Q: What does r2SCAN give for indium vanadate (InVO4) in Pnc2?
A: The cell volume is 136.7 Å³ and the number of atoms in the cell is 12.

Q: What does r²SCAN+rVV10 give for Fr3Ca2I2Cl5 in I4/mmm?
A: The unit cell volume is 883.0 Å³ and the number of formula units Z is 2.